r²SCAN run on monoclinic Na₂CuBi₃ZrS₈ (space group C2/m) finished: formation energy = -0.87 eV/atom
r²SCAN run on monoclinic Ti₂V₃N₅ (space group C2/m), (010) surface plane finished: surface energy = 1.43 J/m2
HSE06 run on substitutional B impurity (Ge or Si site) at the Si₀.₅Ge₀.₅-on-Si(001) interface, 1.69×10¹⁴ cm⁻² (remark: the alloy is an ordered stand-in) finished: energy relative to the main interface site (in place of Si, in the interior of Si) = 0.19 eV, energy relative to the main interface site (in place of Si, in the first atomic layer of Si0.5Ge0.5) = 0.00 eV, energy relative to the main interface site (in place of Si, in the second atomic layer of Si0.5Ge0.5) = 0.01 eV, energy relative to the main interface site (in place of Si, in the interior of Si0.5Ge0.5) = -0.07 eV
r2SCAN+U run on hexagonal Ba₃Mn₂HfO₉ (space group P6₃/mmc) (remark: without LO-TO splitting) finished: highest zone-center phonon = 788 cm-1
Boltzmann equation in r2SCAN+rVV10 run on AgCuInGaTe4 (space group I-4) finished: share of the lattice thermal conductivity that is tunnelling between modes at 300 K by the Boltzmann equation in r2SCAN = 2.34 %, ratio of the best direction's lattice thermal conductivity to the worst's at 300 K by the Boltzmann equation in r2SCAN = 1.09, lattice thermal conductivity in its worst direction at 300 K by the Boltzmann equation in r2SCAN = 3.35 W/(m K), mean width of the phonons, as a share of their frequency, at 300 K by the Boltzmann equation in r2SCAN = 1.98 %, mean lattice thermal conductivity at 300 K by the Boltzmann equation in r2SCAN = 3.56 W/(m K)
r²SCAN run on monoclinic Ba₂Cd₃In (space group Cm) finished: volume = 32.3 Å³/atom
r²SCAN run on Pd6PtBi (space group P4/mmm) finished: states at the Fermi level = 0.94 per eV per atom
r2SCAN+rVV10 run on orthorhombic BaMgS₂ (space group Pmmn), T/K = 300 finished: lattice thermal conductivity within one 100 nm grain (a) = 2.4 W/(m K), lattice thermal conductivity within one 100 nm grain (b) = 3.6 W/(m K), lattice thermal conductivity within one 100 nm grain (c) = 1.3 W/(m K)
r2SCAN+rVV10 and r2SCAN run on GaAlSb2 (space group I-42d) finished: strongest Raman line = 315 cm-1, strongest Raman line percent of area = 34, strongest Raman line efficiency = 2700 ×10⁻⁹ per cm per sr, total Raman efficiency = 8000 ×10⁻⁹ per cm per sr, mean electronic permittivity = 12.19
r2SCAN+rVV10 run on orthorhombic Ca₂Pd₂CoNiP₄ (space group C222) finished: formation energy = -0.86 eV/atom
r²SCAN run on SrMgIn3 (space group I-4m2) finished: volume = 28.0 Å³/atom
r²SCAN run on trigonal Nb₃Mn₈Rh (space group P3m1) finished: states at the Fermi level = 0.74 per eV per atom
r²SCAN run on trigonal LiBaZnF₆ (space group P312) finished: density = 4.113 g/cm³, mean distance to the nearest neighbour = 2.022 Å, lattice constant a = 5.214 Å, lattice constant c = 5.549 Å, mean distance from the Ba site to its 6 nearest neighbours = 2.603 Å
PET-OMAD-S (machine-learned potential) run on monoclinic Ti₃Al₇ (space group C2/m) finished: volume = 15.5 Å³/atom
r²SCAN run on Cu3In (space group I4/mmm) finished: absorption of a small sphere in water (400 to 700 nm) = 23 μm²/μm³, absorption of a small sphere in water (700 to 1350 nm) = 1.2 μm²/μm³
LDA (VWN) run on tetragonal FePt₂Ni (space group P4/mmm) finished: density of states within about 0.2 eV of the Fermi level = 0.996 states/eV per atom, mean Fermi velocity = 2.931 10⁵ m/s, spin polarisation near the Fermi level = -55.84 %, largest spin moment on one atom = 3.097 μB